Calculated properties

Compound	Space group	Functional	Product of resistivity and electron mean free path along the least favourable axis [×10⁻¹⁶ Ω m²]
Ag2BaMgZn2	P-3m1	r2SCAN	35.4
MnRu5	P-62m	r2SCAN	14.9
As4CaFe6	P-6m2	r2SCAN	87.4
C4Ti6Zn	Cmcm	r2SCAN	40.6
Y2Pt3AuGe4	P-4m2	r2SCAN	19.6
Sr2Pt3ZnAl4	P-4m2	r2SCAN	30.3
FeSb3Sm	Pbcm	r2SCAN	339
Mn2Pd6Pt	C2/m	r2SCAN	15.6